{"formula": "CuSi2N3", "sg": "Cmc21", "xc": "r2SCAN", "cell volume (24 atoms) [Å³]": 237.8}
{"formula": "V2Fe3Si", "sg": "I41/amd", "xc": "r2SCAN", "unit-cell volume (24 atoms) [Å³]": 287.3}